1. Ni0.25Fe0.75MoO4 (P2/c), random alloy: r2SCAN+U volume 11.0 Å^3/atom